First-principles data

r2SCAN predicts that Rh3Ge4 (Pnma) has a unit cell volume (28 atoms) of 438.5 Å³.

r2SCAN predicts that TaNb2Sb (P4_2/mmc) has a cell volume V of 147.0 Å³ and a number of atoms in the cell of 8.

PET-OMat-S (machine-learned potential) predicts that Ag2CuSbSe4 (I-42m) has a unit cell volume of 424.4 Å³ and a number of atoms in the cell of 16.

rMS-RPBEl predicts that CaRhAs (P2_13) has a unit-cell volume of 263.9 Å³ and a number of atoms in the cell of 12.

r2SCAN predicts that BeCdSi2Sb4 (I-4) has a unit cell volume of 437.9 Å³ and a number of formula units Z of 2.

PET-OMat-S (machine-learned potential) predicts that Y2ScInN4 (C2) has a unit-cell volume of 433.8 Å³ and a number of formula units Z of 4.

PBEsol gives CaAs2 (C2/m) a volume of the unit cell of 280.4 Å³ and a number of atoms in the cell of 12.

r²SCAN+rVV10 gives C34H20N2O8 (P-1) a cell volume (64 atoms) of 627.8 Å³ and a volume per atom of 9.810 Å³.

PBEsol gives Cd2VO4 (I4/mmm) (remark: doubtful) a volume of the unit cell (14 atoms) of 163.4 Å³.

PBEsol+D3(BJ)-ATM gives CuPd2Sn (Fm-3m) a unit-cell volume (16 atoms) of 235.2 Å³.

r2SCAN gives Ba2Sr2HfZr3O12 (P2_1/c) a unit cell volume of 572.8 Å³ and a number of formula units Z of 2.

r²SCAN+rVV10 predicts that rock-salt PbTe (Fm-3m) has a unit cell volume (Z = 4) of 273.5 Å³ and a volume per atom of 34.19 Å³.

HSE06 gives MgPtCuTl (F-43m) a unit cell volume (16 atoms) of 271.5 Å³.

r²SCAN+rVV10 gives LaZrTaO6 (P4_2nm) a conventional cell volume of 249.1 Å³, a number of atoms in the cell of 18 and a volume per atom of 13.84 Å³.

r2SCAN predicts that Hg4SSe2Te (Cm) has a cell volume of 482.0 Å³ and a number of formula units Z of 2.

rMS-RPBEl predicts that Zr2AlC MAX phase (P63/mmc) has a volume of the conventional unit cell of 140.0 Å³, a number of atoms in the cell of 8 and a volume per atom of 17.49 Å³.

PBE0 gives NaInTe2 (I4/mcm) a unit cell volume (16 atoms) of 505.0 Å³ and a volume per atom of 31.56 Å³.

r2SCAN gives TaRu4Au (F-43m) a cell volume of 366.7 Å³, a number of formula units Z of 4 and a volume per atom of 15.28 Å³.

r²SCAN+rVV10 predicts that W4ZrTiMo2S16 (Amm2) has a unit-cell volume of 896.7 Å³ and a number of formula units Z of 2.

r²SCAN+U+rVV10 gives AuCr2SbO4 (P3) a unit cell volume of 988.6 Å³ and a number of formula units Z of 9.

r²SCAN+rVV10 gives CsIn5Te8 (P2) a cell volume V (14 atoms) of 559.6 Å³.

r2SCAN gives Ta3Cu2 (I4/mmm) a volume of the unit cell of 155.7 Å³, a number of formula units Z of 2 and a volume per atom of 15.57 Å³.

r²SCAN+U gives SrZnMn(PO4)2 (P-1) a unit cell volume (26 atoms) of 317.5 Å³ and a volume per atom of 12.21 Å³.

r2SCAN gives Li3Ag2AuAt6 (P31m) a conventional cell volume (Z = 1) of 447.8 Å³ and a volume per atom of 37.31 Å³.